Simulation summary

Crystal  Symmetry  Functional  Formation energy from the elements [eV per atom]
tetragonal B7N4As3  I-4m2  r2SCAN+rVV10  -0.22
cubic AgYMg2  F-43m  MS2  -0.19